First-principles data

Task: estimate the r2SCAN + SOC result for orthorhombic Ra3SrS4 (radium strontium sulfide) [Cmmm].
Answer: electronic band gap at the r2SCAN+SOC level 2.40 eV

Task: estimate the r²SCAN result for a (061) slab of orthorhombic Tb-Co-In compound Tb2Co2In [Cmmm].
Answer: workfunction 3.53 eV

Q: What does r²SCAN give for monoclinic Hf4CO [P2_1/c]?
A: The 5d orbital population per Hf atom (occupied states) is 2.8, the centroid of the occupied Hf 5d PDOS (E_F = 0) is -2.21 eV, the 2p orbital population per C atom (occupied states) is 3.3, the centroid of the occupied C 2p PDOS (E_F = 0) is -3.71 eV, the 2p orbital population per O atom (occupied states) is 4.8 and the centroid of the occupied O 2p PDOS (E_F = 0) is -7.41 eV.

Task: estimate the r²SCAN result for rhombohedral Mg-In compound Mg7In6 [R-3m].
Answer: formation energy from the elements -0.01 eV per atom

Q: What does r²SCAN give for AgCd2GaS4 [I-42m]?
A: The in-plane (ab) electron effective mass is 0.18 m_0 and the effective mass of electrons along the crystallographic c axis is 0.17 m_0.

Q: What does HSE give for triclinic C28H34N8O8S2 [P-1]?
A: The calculated E_g is 3.30 eV.

Task: estimate the r2SCAN+rVV10 result for Cs2KSb2Cl9 [P-3m1].
Answer: electric field gradient V_zz at Cs 0.74 ×10²¹ V/m², EFG asymmetry (Cs) 0.00, magnitude of C_Q(Cs) 0.061 MHz, highest Cs NQR frequency 0.013 MHz, electric field gradient V_zz at K 0.017 ×10²¹ V/m² and EFG asymmetry (K) 0.00

Q: What does r2SCAN+U give for rhombohedral Ag2Mn3Cl8 (silver manganese chloride) [R-3m]?
A: The formation energy from the elements is -1.32 eV per atom.

Q: What does HSE give for monoclinic Cu5SnO4(BO3)2 [P2_1/c]?
A: The maximum magnitude of the atomic-sphere moment μ(Cu) is 0.76 μ_B.

Q: What does RPA+ on r2SCAN's orbitals give for Hf migration by the interstitial mechanism in BN (zinc-blende, charge +2) (remark: this method missed its lab check)?
A: The 3D migration barrier is 3.80 eV.

Task: estimate the HISS result for orthorhombic Au-Cu compound Au3Cu [Cmmm].
Answer: mean density of states in a window of roughly ±0.4 eV centred on E_F 0.214 states/eV per atom

Q: What does r2SCAN+rVV10 give for monoclinic KAg3Se2 (potassium silver selenide) [C2/m]?
A: The formation energy from the elements is -0.50 eV per atom.

Task: estimate the r2SCAN+rVV10 result for orthorhombic AgBiSbS4 [Imma].
Answer: absorptive part ε_2 of the interband dielectric function averaged from 800 to 2500 nm 2.4

Q: What does r2SCAN+rVV10 give for SeO2 [Cmce]?
A: The net magnetization is 0.00 μB per atom.

Q: What does HSE06 + SOC give for electrons in Bi2Ti2O7 [C2/m]?
A: The thermopower S with 1e+18 carriers/cm³ at 600 K is -582 μV/K, the thermopower S with 1e+19 carriers/cm³ at 600 K is -385 μV/K, the thermopower S with 1e+20 carriers/cm³ at 600 K is -203 μV/K and the thermopower S with 1e+21 carriers/cm³ at 600 K is -87 μV/K.

Q: What does r2SCAN shifted to the HSE06 gap give for rhombohedral Cs2AmTe3O12 [R-3m]?
A: The refractive index for 589 nm light polarised normal to the c axis is 1.88 and the real part of the refractive index for E ∥ c at 589 nm is 1.98.